{"compound": "Ti5Al6", "space_group": "Cmmm", "method": "MACE-MPA-0 (machine-learned potential)", "bulk modulus K [GPa]": 128}
{"compound": "Nb", "space_group": "Im-3m, no. 229", "system": "O diffusing interstitially, bcc", "method": "r2SCAN meta-GGA", "energy barrier for three-dimensional migration [eV]": 1.12}
{"compound": "BiNiTe", "space_group": "Pmn21, no. 31", "system": "(110) facet, spin-restricted", "method": "DFT (PBEsol)", "workfunction [eV]": 4.4}
{"compound": "Si0.78N0.22 glass (density 2.593 g/cm³)", "method": "r²SCAN+rVV10", "remark": "a learned potential made the glass", "E [GPa]": 149.328, "average bond length d_avg [Å]": 2.140, "E_form [eV per atom]": -0.187, "P [GPa]": 1.727}
{"compound": "BiMoN3", "space_group": "Cmcm", "system": "-3% biaxial strain in the (001) plane, other dimensions held", "method": "DFT (PBEsol)", "strain energy per atom [meV per atom]": 26.48, "mean biaxial stress (tension positive) [GPa]": -11.09}
{"compound": "MgZn2As2", "space_group": "P-3m1", "method": "r2SCAN meta-GGA", "density ρ [g/cm3]": 5.33, "energy relative to competing phases [meV per atom]": -20, "cohesive energy [eV per atom]": 2.51}
{"compound": "Nb2O5", "space_group": "C2/m, no. 12", "system": "uniaxial strain ε = +1% along [001]", "method": "r2SCAN meta-GGA", "min. optical phonon freq. at Γ (imag. as negative) [1/cm]": 86.83, "⟨ε∞⟩": 3.955, "directionally averaged long-wavelength refractive index": 1.989, "experimental value": "unstrained Nb2O5 (B, C2/c): refractive index = 2.64 (at 632.8 nm)"}
{"compound": "FeInF6", "space_group": "R-3, no. 148", "method": "r²SCAN+U", "in-plane electron effective mass m*ab [m_0]": 44}